First-principles data

When MgO4S (orthorhombic, Cmcm) is measured, the refractive index is 1.56 (at 589 nm, single value). MgO$_4$S [I4$_1$/amd] was studied in r2SCAN shifted to the HSE06 gap, where its n(0) equals 1.65, its ion-clamped dielectric constant equals 2.71, its optical constant n at 589 nm equals 1.66, its long-wavelength Δn equals 0.052, its birefringence at 589 nm equals 0.053 and its reciprocal dispersive power equals 91. B$_6$CoO$_{12}$Ra$_2$ [R$\bar{3}$] was studied in r2SCAN+U shifted to the HSE06 gap, where its n(0) equals 1.70, its ion-clamped dielectric constant equals 2.90, its optical constant n at 589 nm equals 1.72, its long-wavelength Δn equals 0.080, its birefringence at 589 nm equals 0.084 and its reciprocal dispersive power equals 67. Within r2SCAN+rVV10 shifted to the HSE06 gap, CsIrK$_2$O$_2$ [Pnnm] is found to have a n(0) of 2.01, an ion-clamped dielectric constant of 4.04, an optical constant n at 589 nm of 2.13, a long-wavelength Δn of 0.032, a birefringence at 589 nm of 0.066 and an optical absorption edge at 1 μm⁻¹ (direct transitions only) of 2.58 eV. C$_{10}$H$_{12}$O$_4$N$_2$ [P$\bar{1}$] was studied in r2SCAN+rVV10 shifted to the HSE06 gap, where its n(0) equals 1.71, its ion-clamped dielectric constant equals 2.94, its optical constant n at 589 nm equals 1.75, its long-wavelength Δn equals 0.307, its birefringence at 589 nm equals 0.336 and its reciprocal dispersive power equals 32. C$_6$H$_4$ClCu$_2$N$_5$ [Cc] was studied in r2SCAN+rVV10 shifted to the HSE06 gap, where its n(0) equals 2.04, its ion-clamped dielectric constant equals 4.17, its optical constant n at 589 nm equals 2.18, its long-wavelength Δn equals 0.503, its birefringence at 589 nm equals 0.656 and its optical absorption edge at 1 μm⁻¹ (direct transitions only) equals 2.57 eV. Cr$_3$MnO$_{16}$P$_4$ [Pm] was studied in r2SCAN+U shifted to the HSE06 gap, where its n(0) equals 1.85, its ion-clamped dielectric constant equals 3.44, its optical constant n at 589 nm equals 1.90, its long-wavelength Δn equals 0.094, its birefringence at 589 nm equals 0.108 and its reciprocal dispersive power equals 20. Within r2SCAN shifted to the HSE06 gap, IrKO$_8$P$_2$ [C2/m] is found to have a n(0) of 2.31, an ion-clamped dielectric constant of 5.35, an optical constant n at 589 nm of 3.06, a long-wavelength Δn of 0.527, a birefringence at 589 nm of 2.396 and an optical absorption edge at 1 μm⁻¹ (direct transitions only) of 1.55 eV. CoF$_6$FrNi [Imma] was studied in r2SCAN+U shifted to the HSE06 gap, where its n(0) equals 1.64, its ion-clamped dielectric constant equals 2.70, its optical constant n at 589 nm equals 1.70, its long-wavelength Δn equals 0.062, its birefringence at 589 nm equals 0.089 and its optical absorption edge at 1 μm⁻¹ (direct transitions only) equals 2.51 eV.